Compound; Space group; Theory; Result
CsNa₂PrSb₂O₆; No. 147; r2SCAN+rVV10; K_0 34 GPa
α-K₂Te₂; -; r2SCAN+rVV10 and r2SCAN; "electron Fröhlich coupling constant 1.80; polaron binding energy for electrons 32 meV; e⁻ polaron eff. mass 0.45 m_e; hole Fröhlich coupling constant 2.44; hole polaron stabilization energy 42 meV; polaron-renormalised hole mass 1.8 m_e"